Computed values

1. PdZnAs (F-43m): PBEsol+DMFT Sommerfeld coefficient γ 2.490 mJ/(mol K²)
2. TiCu3 (Fm-3m): PBEsol+DMFT Sommerfeld coefficient γ 7.708 mJ/(mol K²)